{"formula": "barium triselenide", "sg": "P-421m", "case": "point defect As(Se), 2c site (0, 0.5, 0.17)", "xc": "r2SCAN+rVV10 with HSE06 band edges", "transition level above valence band (0/-1) [eV]": 0.86, "transition level below conduction band (0/-1) [eV]": 1.05}
{"formula": "bulk Janus 2H-MoSSe", "xc": "SCAN", "remark": "doubtful: it includes the strain energy of another functional's geometry", "energy of formation [eV per atom]": -0.55}
{"formula": "K4Ce3PmS8", "sg": "R-3m", "xc": "r2SCAN+rVV10", "electron density of states mass [m_e]": 0.89, "effective density of conduction states at 300 K [per cm³]": 2.1e+19, "distance to the next conduction band of its spin [eV]": 0.00, "distance to the conduction bottom of the other spin [eV]": 0.11, "hole density of states mass [m_e]": 24, "effective density of valence states at 300 K [per cm³]": 2.9e+21}
{"formula": "Mo4Ir2PtAg", "sg": "Pmm2", "case": "+2.25% biaxial strain in the (001) plane", "xc": "r2SCAN meta-GGA", "volume [Å³ per atom]": 15.6}
{"formula": "yttrium copper arsenide YCu2As2", "sg": "P-3m1", "xc": "HSE06 hybrid DFT", "remark": "without LO-TO splitting", "top optical phonon [cm⁻¹]": 217}
{"formula": "cesium europium fluoride Cs3EuF6", "sg": "R-3m", "xc": "r2SCAN shifted to the HSE06 gap", "refractive index at long wavelengths": 1.40, "electronic permittivity": 1.95, "refractive index at 589 nm": 1.40, "birefringence at long wavelengths": 0.004, "birefringence at 589 nm": 0.004, "Abbe number": 110}
{"formula": "BrF6Np2", "sg": "C2/m", "xc": "r2SCAN meta-GGA", "sizes of spin moments (with spin-orbit coupling, Np) [μB]": 2.90, "net spin moment (with spin-orbit coupling) [μB per formula unit]": 6.74}
{"formula": "GeSe monolayer contacted by TaS2", "xc": "r2SCAN+rVV10", "unrelaxed work of separation [J/m²]": 0.410, "spacing [Å]": 3.09, "work function of the contact [eV]": 6.07, "change of vacuum level on adding the sheet [eV]": -0.875}
{"formula": "potassium neptunium fluoride K3NpF8", "sg": "I4/mmm", "xc": "r2SCAN+U", "site moments (Np) [μB]": 1.80}
{"formula": "Na3Li3MnI8", "sg": "R-3m", "xc": "r2SCAN+U+rVV10", "sizes of spin moments (with spin-orbit coupling, Mn) [μB]": 4.65}
{"formula": "VBrCl", "sg": "P3m1", "xc": "r2SCAN+U+rVV10", "net moment [μB per atom]": 0.00}
{"formula": "P4mm BaTiO3(110) on I4/mmm Bi2O2Se(103)", "xc": "r2SCAN+rVV10", "work of separation [J/m²]": 1.31, "shortest distance across [Å]": 1.85, "interface dipole [eV]": -0.267}
{"formula": "a-(SiO2)0.723(SrO)0.213(Al2O3)0.064", "xc": "r2SCAN+rVV10", "remark": "a learned potential made the glass", "density [g/cm³]": 2.857, "Young's modulus [GPa]": 69.032, "mean coordination of the cations": 4.534, "mean bond length [Å]": 1.931, "formation energy [eV/atom]": -3.110}
{"formula": "sodium magnesium vanadium fluoride NaMg2VF8", "sg": "Cmmm", "xc": "r2SCAN+U", "Curie Weiss temperature [K]": 0.28}
{"formula": "Im-3m Fe(110) on Pm-3m ScF3(110)", "xc": "r2SCAN+rVV10", "shortest distance across [Å]": 2.02, "interface dipole [eV]": -1.14}
{"formula": "AgCuGeTe4Zn", "sg": "I-4", "case": "-2% (001) biaxial strain", "xc": "r2SCAN meta-GGA", "strain normal to the (001) plane [%]": 2.437}
{"formula": "orthorhombic TNSe", "xc": "r2SCAN with spin–orbit coupling", "remark": "The undoped crystal's own electrons and holes change the coefficient by 10 μV/K or more up to 10²⁰ per cm³ at 300 K, up to 10²¹ at 600 K and up to 10²¹ at 900 K, and the second set's often at heavier doping and lower temperature too. Those values, of which some even have their sign reversed, hang on the overlap, and on giving electrons and holes the same relaxation time. r2SCAN can close a real gap", "undoped Seebeck coefficient (600 K) [μV/K]": -16, "undoped Seebeck coefficient (900 K) [μV/K]": -27}
{"formula": "titanium aluminum gallium nitride Ti6AlGa2N3", "sg": "C2/c", "xc": "PET-OMat-S (machine-learned potential)", "volume [Å³ per atom]": 13.3}
{"formula": "lithium tungsten oxide Li3WO4", "sg": "P-1", "xc": "r2SCAN+U", "energy above hull [meV/atom]": 51, "density [g/cm³]": 6.19}
{"formula": "Y5Mn2C7", "sg": "Cmmm", "xc": "r2SCAN meta-GGA", "volume [Å³ per atom]": 14.2}
{"formula": "Mg3Al4", "sg": "R-3m", "xc": "r2SCAN meta-GGA", "permittivity at 633 nm (ε1)": -39, "permittivity at 633 nm (ε2)": 31}
{"formula": "Sc3Ru intermetallic", "sg": "Pnma", "xc": "r2SCAN meta-GGA", "volume [Å³ per atom]": 21.2}
{"formula": "Ti6NbZn5 intermetallic", "sg": "Cmmm", "xc": "r2SCAN meta-GGA", "net moment [μB per atom]": 0.00}
{"formula": "Magnéli phase O9V5", "experiment": "formation enthalpy -3380.4 kJ/mol (298 K)", "xc": "LAK", "energy of formation [eV per atom]": -2.73}